- NiLuSi$_{3}$ (Cmmm), element: Ni: r²SCAN, harmonic 1D u$_{rms}$(Ni) at 298 K (r2SCAN) 0.065 Å